At the r²SCAN level, Ba₃Mg₂Au₄Zn₂ (P3̄m1) shows a worst-axis ρ_0λ of 29.0 ×10⁻¹⁶ Ω m².
At the r²SCAN level, CrThN2 (P4/mmm) shows a V/N of 13.2 Å³/atom.
According to r²SCAN, Pt₇Zn₁₂ (Pbam) (remark: metallic, and in good metals electrons carry most of the heat) has a B/G of 2.75, a speed of sound (longitudinal) of 4.31 km s⁻¹, a transverse acoustic velocity of 2.13 km s⁻¹, a Debye velocity of 2.39 km s⁻¹, a T_Debye of 291 K and a theoretical minimum κ_L of 0.80 W m⁻¹ K⁻¹.
At the r²SCAN level, Rb₂Mg₃H₈ (C2/m) shows a density of 2.07 g/cc, a decomposition energy (negative if stable) of 30 meV atom⁻¹ and an atomization energy per atom of 2.24 eV atom⁻¹.